First-principles data

compound & symmetry & method & result \\
\hline
WSSe & P-3m1 & optB88-vdW & unit-cell volume 119.7 Å³; number of atoms in the cell 6; volume per atom 19.95 Å³ \\
Ni3Rh4Sn & I4/mmm, tetragonal & MACE-MPA-0 (machine-learned potential) & unit-cell volume (16 atoms) 218.9 Å³; volume per atom 13.68 Å³ \\
Ag & - & PET-OMat-S (machine-learned potential) & unit-cell volume (4 atoms) 71.46 Å³; volume per atom 17.86 Å³ \\
Mn3O6Se & R3, rhombohedral & PET-OMat-S (machine-learned potential) & unit-cell volume (hexagonal axes) 352.1 Å³; number of atoms in the cell 30; volume per atom 11.74 Å³ \\
AgAuGe4P4 & P2/c, monoclinic & PBEsol & unit-cell volume 377.5 Å³; number of atoms in the cell 20 \\
CNi3 & P6_322, hexagonal & r2SCAN & unit-cell volume (8 atoms) 76.73 Å³ \\
Ti4CoZn3 & P4/mmm & r2SCAN+rVV10 & unit-cell volume (8 atoms) 115.7 Å³; volume per atom 14.46 Å³ \\
ordered Sr0.5Ca0.5SnO3 & Imm2, orthorhombic & rigid-ion Morse (force field) & unit-cell volume 258.7 Å³; number of atoms in the cell 20; volume per atom 12.93 Å³ \\
chalcopyrite CuInS2 & - & HSE06 & unit-cell volume (Z = 4) 344.5 Å³ \\
ZnGeC & P-3 & r2SCAN & unit-cell volume (Z = 24) 1182 Å³ \\
AgI & P6_3/mmc, hexagonal & r2SCAN+rVV10 & unit-cell volume 224.7 Å³; number of atoms in the cell 8; volume per atom 28.09 Å³ \\
Ga2Ni2Se5 & P-3m1, trigonal & BEEF-vdW & unit-cell volume (9 atoms) 200.0 Å³; volume per atom 22.23 Å³ \\
AgAuO2Sn & C2/c, monoclinic & r2SCAN & unit-cell volume (20 atoms) 338.6 Å³ \\
Al2InN3 & P3m1, trigonal & PET-OMAD-S (machine-learned potential) & unit-cell volume (6 atoms) 72.48 Å³; volume per atom 12.08 Å³ \\
CaSSeSn & Pmm2, orthorhombic & HSE06 & unit-cell volume (Z = 1) 103.0 Å³ \\
Br4Cs2O2U & P2_1/c, monoclinic & r2SCAN+rVV10 & unit-cell volume (Z = 2) 589.7 Å³ \\